C15H15N3O5S (P-1) by r2SCAN+rVV10 → mean Bader basin volume (C) 9.8 Å³, mean Bader basin volume (H) 5.5 Å³, mean Bader basin volume (O) 16.8 Å³, mean Bader basin volume (N) 14.0 Å³, mean Bader basin volume (S) 5.1 Å³
orthorhombic Ti$_{6}$Ru$_{5}$Ir (No. 71) by r²SCAN → mean Bader basin volume (Ti) 9.0 Å³, mean Bader basin volume (Ru) 19.4 Å³, mean Bader basin volume (Ir) 22.0 Å³
Ho4Si2O7S3 (I41/amd) by r²SCAN → mean Bader basin volume (Ho) 13.6 Å³, mean Bader basin volume (Si) 2.7 Å³, mean Bader basin volume (O) 12.9 Å³, mean Bader basin volume (S) 25.9 Å³
rhombohedral Bi$_{6}$UO$_{12}$ (No. 148) by r²SCAN → mean Bader basin volume (Bi) 19.7 Å³, mean Bader basin volume (U) 14.3 Å³, mean Bader basin volume (O) 15.0 Å³
orthorhombic Y$_{2}$FeO$_{5}$ (No. 62) by r2SCAN+U → mean Bader basin volume (Y) 12.4 Å³, mean Bader basin volume (Fe) 8.1 Å³, mean Bader basin volume (O) 14.5 Å³
tetragonal Ru$_{2}$TiIn (No. 123) by r²SCAN → mean Bader basin volume (Ru) 18.7 Å³, mean Bader basin volume (Ti) 9.1 Å³, mean Bader basin volume (In) 15.3 Å³
orthorhombic La$_{2}$AgAs (No. 63) by r2SCAN+rVV10 → mean Bader basin volume (La) 25.9 Å³, mean Bader basin volume (Ag) 34.5 Å³, mean Bader basin volume (As) 33.2 Å³
Tl2Cu3RhF12 (C2/m) by r2SCAN+U → mean Bader basin volume (Tl) 33.9 Å³, mean Bader basin volume (Cu) 9.0 Å³, mean Bader basin volume (Rh) 10.6 Å³, mean Bader basin volume (F) 14.4 Å³